Within r2SCAN+rVV10, Rb3Zn4InF12 [Im-3m] is found to have a cell volume (40 atoms) of 546.8 Å³.